compound & space group & system & theory & result \\
\hline
tetragonal Ba2Ag2NiO2Se2 & I4/mmm, no. 139 & (001)-oriented surface, top layer a half layer of Ag, then Se, from the bulk band edges & DFT (r2SCAN) & surface electron affinity (EA) 4.72 eV \\
tetragonal Sr-Pd-Sn compound SrPdSn3 & I4mm, no. 107 & - & PBEsol+SOC & TCR at 300 K 0.34 % per K; specific electrical resistance at 77 K 5.0 micro-ohm cm; 300 K resistivity of a 8 nm line along the most conductive of the three axes 41 micro-ohm cm; electronic mean free path λ at T = 300 K weighted by contribution to the current 9.1 nm; Drude relaxation time at 300 K 11 fs; Wiedemann–Franz estimate of κ_e at T = 300 K 31 W/(m·K) \\
K4BaF6 & R-3c & - & DFT (r2SCAN) & theoretical band-gap energy 6.23 eV \\
HgCl & I4/mmm & - & r²SCAN+rVV10 & number of electrons in occupied 5d states per Hg atom 9.9; DOS-weighted average of E − E_VBM over occupied Hg 5d states -5.32 eV; number of electrons in occupied 3p states per Cl atom 5.7; DOS-weighted average of E − E_VBM over occupied Cl 3p states -2.20 eV \\